Simulation summary

* CdV2O4 (space group I4_1/a): PBE+U unit cell volume (Z = 4) 347.8 Å³, volume per atom 12.42 Å³
* Ru (space group Fm-3m): PBE cell volume V (4 atoms) 55.24 Å³
* Au4Ni2Li3 (space group C2/m): PET-OMat-S (machine-learned potential) unit cell volume (18 atoms) 263.8 Å³
* Na2In2GeSe6 (space group Cc): vdW-DF-cx unit-cell volume (Z = 4) 1259 Å³, volume per atom 28.61 Å³
* BeMg2CdTe4 (space group P-42m): SevenNet-l3i5 (machine-learned potential) unit-cell volume (8 atoms) 255.5 Å³, volume per atom 31.93 Å³
* HfTiN2Cl2 (space group P21/m): optB88-vdW unit cell volume (12 atoms) 215.8 Å³
* HfCuIn (space group P63mc): WC unit cell volume (Z = 2) 108.9 Å³
* RbAuTeSe2 (space group C2/c): PET-OMat-S (machine-learned potential) unit cell volume (20 atoms) 675.4 Å³